Computed values

| Compound | Space group | Theory | Volume [Å³ per atom] |
|---|---|---|---|
| zinc-blende cobalt mononitride | - | r²SCAN | 9.5 |
| CaMg2Pd | Cmcm | r²SCAN | 23.1 |